DFT results

Sr4Al5 [P63/mmc] by r2SCAN -> ε_2 at 3 eV excluding the intraband (Drude) term 12, ε_2 at 5 eV excluding the intraband (Drude) term 4.2
Sr2Sn3 [Immm] by r2SCAN -> ε_2 at 0.5 eV excluding the intraband (Drude) term 26, ε_2 at 0.75 eV excluding the intraband (Drude) term 26, ε_2 at 1 eV excluding the intraband (Drude) term 19, ε_2 at 1.25 eV excluding the intraband (Drude) term 11, ε_2 at 1.5 eV excluding the intraband (Drude) term 9.2, ε_2 at 2 eV excluding the intraband (Drude) term 8.2
Ba2LaYSe4 [P2/m] by r²SCAN+rVV10 -> ε_2 at 0.5 eV excluding the intraband (Drude) term 6.7, ε_2 at 0.75 eV excluding the intraband (Drude) term 2.6, ε_2 at 1 eV excluding the intraband (Drude) term 1.3, ε_2 at 1.25 eV excluding the intraband (Drude) term 0.80, ε_2 at 1.5 eV excluding the intraband (Drude) term 0.92, ε_2 at 2 eV excluding the intraband (Drude) term 1.3
Pd2Pt3Cu2 [C2/m] by r2SCAN -> ε_2 at 0.5 eV excluding the intraband (Drude) term 182, ε_2 at 0.75 eV excluding the intraband (Drude) term 100, ε_2 at 1 eV excluding the intraband (Drude) term 59, ε_2 at 1.25 eV excluding the intraband (Drude) term 41, ε_2 at 1.5 eV excluding the intraband (Drude) term 30, ε_2 at 2 eV excluding the intraband (Drude) term 19